Calculated properties

With r²SCAN, we obtain for Ni2IrSb6 [P-31m, trigonal] a reflectance (450 nm) of 64 %, a reflectance (550 nm) of 65 %, a reflectance (633 nm) of 62 % and a reflectance (650 nm) of 60 %.